First-principles data

Task: estimate the DFT (r2SCAN) result for KCu2(SeO4)2(OH)2 (C2/m).
Answer: me* 2.40 m_0

Q: What does r²SCAN+rVV10 give for Rb2SrSn2S4 (C2/m)?
A: The me* is 0.42 m_0.

Q: What does DFT (PBEsol) give for Cd2Zn3S4Se (I-4m2)?
A: The me* is 0.13 m_0.

Q: What does r²SCAN+rVV10 give for MoTe2 (molybdenum ditelluride) (P63mc)?
A: The me* is 0.68 m_0.